Task: estimate the r2SCAN result for intermetallic FeNi₆Zn [P4/mmm].
Answer: net moment 6.59 μB/formula unit

Q: What does r2SCAN give for gallium tin oxide (Ga₂Sn₂O₅) [P2₁/c]?
A: The net moment is 0.00 μB/formula unit.